First-principles data

Within DFT-r2SCAN, YPd9Au2 in P4/mmm is found to have an intraband plasma frequency of 4.23 eV, a √⟨v_F²⟩ of 3.47 ×10⁵ m/s, a bulk resistivity × electron mean free path of 12.2 ×10⁻¹⁶ Ω m², a minimum plasma frequency of 3.89 eV, an ωp,max of 4.39 eV and a best-axis ρλ of 11.8 ×10⁻¹⁶ Ω m².